Simulation summary

TbZrPt6 (P4/mmm) by DFT-PBEsol => phonon contribution to the resistivity at room temperature along the best-conducting axis 10.64 μΩ·cm, resistivity anisotropy ρ_max/ρ_min 1.02, phonon-limited electrical resistivity at 77 K from the Ziman formula 2.00 μΩ·cm, phonon-limited TCR at room temperature 0.350 % per K, Drude transport lifetime τ_tr at room temperature 28.8 fs, PBEsol plasma energy 3.99 eV
Cs₂Mn(SO₄)F₃ (P2₁/c, monoclinic) by r2SCAN+U => magnetic transition temperature from mean-field theory (MFT) 18 K, paramagnetic Curie temperature θ_p -18 K, magnon bandwidth 2.3 meV, maximum magnon velocity 1.3 km s⁻¹
La₂Ga₂Al₅ (P4/mmm, tetragonal) by DFT-r2SCAN => average imaginary part of the interband relative permittivity (800–2500 nm) 38
Sr3TiO5 (I4/mcm) by WC => calculated widest band gap in the vicinity of the Fermi level 3.028 eV, calculated gap between the highest occupied and lowest unoccupied levels 3.028 eV
YPd₂CuGa₂ (P3̄m1, trigonal) by DFT-PBEsol => lowest zone-centre optic mode frequency (negative when imaginary) 62.30 cm-1
kosnarite (KZr₂(PO₄)₃) by DFT-r2SCAN => vibrational Helmholtz free energy at 50 K 87 meV/atom, vibrational Helmholtz free energy at 100 K 85 meV/atom, vibrational Helmholtz free energy at 200 K 76 meV/atom, vibrational Helmholtz free energy at 298 K 60 meV/atom, vibrational Helmholtz free energy at 600 K -22 meV/atom, vibrational Helmholtz free energy at 1000 K -181 meV/atom
D019 MgCd₃ (P6₃/mmc, hexagonal) by DFT-r2SCAN => imaginary part of the interband dielectric function at 0.5 eV 89, imaginary part of the interband dielectric function at 0.75 eV 99, imaginary part of the interband dielectric function at 1 eV 127, imaginary part of the interband dielectric function at 1.25 eV 75, imaginary part of the interband dielectric function at 1.5 eV 35, imaginary part of the interband dielectric function at 2 eV 19
Nb₅V₂ (I4/mmm, tetragonal), under biaxial strain of -1.2% in the (001) plane by DFT-PBEsol => calculated energy band gap 0.00 eV
Ba₃Pt₈Zn (R3m, rhombohedral) by DFT-r2SCAN => small-sphere absorption in water over the 400–700 nm range 15 μm²/μm³, small-sphere absorption in water over the 700–1350 nm range 5.1 μm²/μm³
K2Pa2USe6 (C2/m) by r2SCAN+rVV10 => Pa spin moment magnitude (with SOC) 1.12 μB, U spin moment magnitude (with SOC) 2.49 μB, total spin magnetic moment with spin-orbit coupling 5.74 μB per formula unit
CdZnSi₂As₄ (I4̄, tetragonal), (100)-plane biaxial strain: +2%, cell clamped out of plane by DFT-r2SCAN => lowest zone-centre optic mode frequency (negative when imaginary) 65.99 cm-1
MgHfAgAu (F-43m) by DFT-r2SCAN => plasma frequency 4.96 eV, v_F,rms 6.50 ×10⁵ m/s, ρ_0 × λ 13.6 ×10⁻¹⁶ Ω m²
Ba₃CaFe₂O₉ (P6₃/mmc, hexagonal), T = 300 K by r2SCAN+U => intragrain lattice thermal conductivity along a for a grain size of 100 nm 2.0 W/(m K), phonon thermal conductivity in the b direction inside one 100 nm grain 2.0 W/(m K), c-axis κ_ph within one 100 nm crystallite 2.4 W/(m K)
Mn8CoNi3Al4 (P-43m), +1.6% uniaxial strain along [110], other dimensions held by DFT-PBEsol (remark: doubtful) => nearest-neighbor distance averaged over all atoms 2.455 angstrom, shortest Co nearest-neighbour distance 2.449 angstrom, longest Co–X distance (X = first-shell neighbor) 2.487 angstrom
Rh₅GaB₂ (Immm, orthorhombic) by DFT-r2SCAN => elastic tensor component C44 96.6 GPa, elastic tensor component C55 111 GPa, elastic tensor component C66 58.6 GPa
hexagonal MnNiGe by DFT-r2SCAN => DOS at E_F 0.31 per eV per atom
Y8SnBi5 (I-4) by r2SCAN+rVV10 => plasma frequency 1.61 eV, v_F,rms 2.58 ×10⁵ m/s, ρ_0 × λ 52.3 ×10⁻¹⁶ Ω m², ω_p,min 1.56 eV, max. plasma freq. 1.64 eV, ρλ product along the best axis 50.6 ×10⁻¹⁶ Ω m²
MnCl2·4H2O (P21/c) by r2SCAN+U+rVV10 => Cl 3p orbital occupancy per atom 5.7, Cl 3p-band center vs. VBM (occupied states) -1.91 eV
Zr₃S (Cmcm, orthorhombic) by DFT-r2SCAN => temperature coefficient of resistivity at room temperature 0.37 % per K, ρ(77 K) 9.8 μΩ·cm, 300 K resistivity of a 8 nm line along the most conductive of the three axes 85 μΩ·cm, current-weighted MFP at room temperature 4.1 nm, τ_Drude (300 K) 11 fs, κ_el at room temperature from the Wiedemann–Franz relation 11 W/(m K)
La₂NiPdGe₂ (P6̄m2, hexagonal) by DFT-r2SCAN => Ni quadrupolar coupling constant C_Q (absolute value) 12.6 MHz, highest pure quadrupole resonance frequency of nickel 6.30 MHz, electric field gradient V_zz at Pd 10.1 ×10²¹ V/m², electric field gradient asymmetry η at the palladium nucleus 0.00, Pd quadrupolar coupling constant C_Q (absolute value) 161 MHz, highest pure quadrupole resonance frequency of palladium 48.3 MHz
YCu₂GaAl (P4/nmm, tetragonal) by DFT-r2SCAN => reflectivity for light of wavelength 450 nm 45 %, reflectivity for light of wavelength 550 nm 42 %, reflectivity for light of wavelength 633 nm 66 %, reflectivity for light of wavelength 650 nm 69 %
Li₉Zn₂ (C2/m, monoclinic) by vdW-DF-cx (remark: doubtful: it includes the strain energy of another functional's geometry) => E_f -0.04 eV/atom
SrPa₂O₆ (P3̄m1, trigonal) by DFT-HSE06 => calculated E_g^dir 4.91 eV
Ca₃AtCl₅ (Cmmm, orthorhombic) by r2SCAN+rVV10 => mean Bader charge on calcium atoms 1.60 e, mean Bader charge on astatine atoms -0.70 e, mean Bader charge on chlorine atoms -0.82 e